* PbSi₃Ge₈ in P1, No. 1: DFT-HSE06 volume of the unit cell 279.6 Å³, number of atoms in the cell 12